Calculations on sulvanite-type Cu3TaS4 with DFT-PBEsol yield a conventional cell volume of 159.6 Å³ and a number of atoms in the cell of 8.

Calculations on orthorhombic Ga1 Li1 Mg1 (Pnma) with DFT (r2SCAN) yield a conventional cell volume of 211.4 Å³ and a number of formula units Z of 4.

Calculations on hexagonal Ge1 Sc1 Tc1 (P-62m) with DFT (r2SCAN) yield a conventional cell volume of 148.3 Å³ and a number of atoms in the cell of 9.

Calculations on tetragonal Co7 Fe1 (P4/mmm) with PET-OMat-S (machine-learned potential) yield a conventional cell volume (8 atoms) of 87.78 Å³.